First-principles data

| Compound | Symmetry | System | Theory | Result |
|---|---|---|---|---|
| SrSi2 | P-3m1 | - | DFT-PBE | density of states within about 0.2 eV of the Fermi energy 0.204 states/eV per atom; average v<sub>F</sub> 6.198 10⁵ m/s; direction-averaged Drude plasma frequency 3.058 eV; Drude plasma frequency for light polarized in the basal plane 3.286 eV; c-axis Drude plasma frequency 2.540 eV; orientationally averaged ρλ figure of merit 35.79 10⁻¹⁶ Ω m² |
| V<sub>2</sub>CP | P4/mmm | - | DFT-PBEsol | density of states within about 0.2 eV of the Fermi energy 0.751 states/eV per atom; average v<sub>F</sub> 4.190 10⁵ m/s |
| lanthanum hexaboride (LaB<sub>6</sub>) | Pm-3m | +3% uniaxial strain along [001], other dimensions held | PBEsol+SOC | density of states within about 0.2 eV of the Fermi energy 0.135 states/eV per atom |
| MoC<sub>2</sub> | P6/mmm | on the lattice of MoB2 | r2SCAN+SOC | density of states within about 0.2 eV of the Fermi energy 0.672 states/eV per atom; average v<sub>F</sub> 5.982 10⁵ m/s |